{"compound": "HfRuPtZn", "space_group": "F-43m", "method": "r²SCAN", "phonon-limited resistivity at 300 K [μΩ cm]": 9.5}
{"compound": "Y5Al2O2 (121) surface", "space_group": "Imma", "method": "r²SCAN", "surface energy [J/m2]": 1.01}
{"compound": "W3MnB3", "space_group": "Cmcm", "method": "r²SCAN", "mean Bader basin volume (W) [Å³]": 13.0, "mean Bader basin volume (Mn) [Å³]": 9.3, "mean Bader basin volume (B) [Å³]": 8.3}
{"compound": "cubic SrSe(100) covered by cubic TaC(100), coincidence cell 2", "method": "r2SCAN+rVV10", "shortest distance across [Å]": 2.83, "interface dipole [eV]": 0.750}
{"compound": "Rb3PbF7", "space_group": "Cm", "method": "r2SCAN shifted to the HSE06 gap", "onset of direct absorption at 1 per μm [eV]": 5.37, "calculated onset above band gap [eV]": 0.43, "onset of direct absorption at 10 per μm [eV]": 5.75, "direct absorption at 589 nm [per μm]": 0.00, "efficiency of an ideal solar cell 0.5 μm thick by direct absorption [%]": 0.0}
{"compound": "Cr2Rh5", "space_group": "C2/c", "method": "r²SCAN", "density [g/cm³]": 10.83, "energy above competing phases [meV/atom]": 46, "cohesive energy [eV/atom]": 4.99, "states at Fermi level [per eV per atom]": 1.08}
{"compound": "BeSnP2", "space_group": "I-42d", "method": "the study of doping limits (r2SCAN, against HSE06's band edges)", "n-type doping limit below the conduction-band bottom [eV]": -0.016, "p-type doping limit above the valence-band top [eV]": -0.08}
{"compound": "RuTa2O7", "space_group": "P21/c", "method": "r2SCAN+rVV10", "density [g/cm³]": 8.41, "energy above competing phases [meV/atom]": 19, "cohesive energy [eV/atom]": 6.88}